First-principles data

| Compound | Symmetry | Method | Remark | Result |
|---|---|---|---|---|
| Sn₃SbAs | #156 | r2SCAN+rVV10 | - | density 6.82 g/cm³; energy above competing phases 34 meV/atom; cohesive energy 3.26 eV/atom; states at Fermi level 0.35 per eV per atom |
| LiLa2VO6 | P21/c | DFT (r2SCAN) | - | density 6.13 g/cm³; cohesive energy 6.30 eV/atom |
| Zr₀.₇Y₀.₂₂La₀.₀₈O₁.₈₅ glass | - | r2SCAN+rVV10 | a learned potential made the glass | density 5.488 g/cm³; Young's modulus 129.350 GPa; mean coordination of the cations 6.553; mean bond length 2.208 Å; formation energy -3.715 eV/atom |
| Ca₅GeP₂ | #62 | DFT (r2SCAN) | - | density 2.59 g/cm³; energy above competing phases 8 meV/atom; cohesive energy 3.73 eV/atom |